Simulation summary

According to r2SCAN, Y3CoRh (P21/m) has a unit cell volume of 232.0 Å³ and a number of formula units Z of 2. According to r2SCAN, Mg4MnSe4Te (I-4) has a unit cell volume (20 atoms) of 548.9 Å³. According to MACE-MPA-0 (machine-learned potential), ThAl3 (P63/mmc) has a volume of the conventional unit cell of 168.1 Å³ and a number of atoms in the cell of 8. At the MACE-MPA-0 (machine-learned potential) level, MgZn2O3 (P3m1) shows a unit cell volume (12 atoms) of 147.9 Å³. At the r2SCAN+rVV10 level, Eu(OH)2 (P-3m1) shows a conventional cell volume (5 atoms) of 60.80 Å³. According to PBEsol, cubic SrHfO3 (Pm-3m) has a cell volume V of 68.71 Å³, a number of formula units Z of 1 and a volume per atom of 13.74 Å³. According to r2SCAN+rVV10, Ta2VSnSe8 (P3m1) has a volume of the unit cell of 277.7 Å³ and a number of formula units Z of 1. According to PET-OMAD-S (machine-learned potential), Ge2Sn3C3 (Pm) has a volume of the unit cell (Z = 1) of 140.6 Å³. According to r2SCAN, Ca4Cu3Ga (Pm) has a unit cell volume of 195.4 Å³ and a number of formula units Z of 1. According to HSE06+D3, chalcopyrite lithium indium telluride has a unit-cell volume (Z = 4) of 492.8 Å³. According to PBE, spinel magnesium orthogermanate has a unit-cell volume (56 atoms) of 582.4 Å³. According to Stillinger-Weber (force field), Cd3SeTe2 (Imm2) has a volume of the conventional unit cell (Z = 2) of 381.2 Å³.